DFT results

Q: What does r²SCAN+U give for KW3Cl9 in P-31m?
A: The me* (DOS) is 10 m0, the conduction band effective density of states Nc at 300 K is 8.3e+20 per cm³, the spacing of the two lowest conduction bands in the spin channel of the CBM is 0.29 eV, the hole effective mass mh* is 6.3 m0, the density-of-states mass md* for holes is 4.2 m0 and the valence band effective density of states Nv at 300 K is 2.1e+20 per cm³.

Q: What does r²SCAN+rVV10 give for TlBiO2 in C2/c?
A: The closest Bi–O contact distance is 2.14 angstrom and the closest Tl–O contact distance is 2.54 angstrom.

Task: estimate the r²SCAN result for YSc15Ge32 in Cm, no. 8.
Answer: net spin moment 0.00 μB/atom

Task: estimate the r²SCAN result for Ce2RhIr3Si4 in P-4m2, no. 115.
Answer: net spin moment 0.00 μB/atom